rhombohedral Mn3NiO8 (space group R-3m) by r2SCAN+U+rVV10 => cell volume (hexagonal axes, 36 atoms) 370.1 Å³
trigonal Ti2CN4 (space group P-3m1) by LDA => unit-cell volume 70.48 Å³, number of atoms in the cell 7
tetragonal In2SnSe4 (space group I-4m2) by PBEsol => volume of the conventional unit cell (14 atoms) 358.7 Å³
CaY2HfO6 (space group Cm) by HSE06 => unit cell volume (20 atoms) 274.0 Å³